Computed values

Formula; Space group; Theory; Result
LaSbF8; P21/m; r²SCAN; "percent a-axis strain at 1% volumetric strain 0.61; percent change in lattice parameter b per 1% change in volume 0.22; percent c-axis strain at 1% volumetric strain 0.26"
calcium metaniobate; No. 12; r²SCAN; "percent a-axis strain at 1% volumetric strain 0.29; percent change in lattice parameter b per 1% change in volume 0.18; percent c-axis strain at 1% volumetric strain 0.51"
Zr2Sb; No. 139; r²SCAN; "percent a-axis strain at 1% volumetric strain 0.37; percent c-axis strain at 1% volumetric strain 0.27"
orthorhombic GeS; Pnma; r2SCAN+rVV10; "percent a-axis strain at 1% volumetric strain 0.48; percent change in lattice parameter b per 1% change in volume -0.03; percent c-axis strain at 1% volumetric strain 0.55"
Zn4SeS3; No. 160; r²SCAN; "percent a-axis strain at 1% volumetric strain 0.34; percent c-axis strain at 1% volumetric strain 0.33"
CdZn3Se4; No. 38; r2SCAN+rVV10; "percent a-axis strain at 1% volumetric strain 0.35; percent change in lattice parameter b per 1% change in volume 0.33; percent c-axis strain at 1% volumetric strain 0.31"
YHf3N4; P63/mmc; r²SCAN; "percent a-axis strain at 1% volumetric strain 0.33; percent c-axis strain at 1% volumetric strain 0.33"
YFe3; No. 194; r²SCAN; "percent a-axis strain at 1% volumetric strain 0.36; percent c-axis strain at 1% volumetric strain 0.28"
CaFe2O4-type BaGd2O4; -; r²SCAN; "percent a-axis strain at 1% volumetric strain 0.44; percent change in lattice parameter b per 1% change in volume 0.23; percent c-axis strain at 1% volumetric strain 0.33"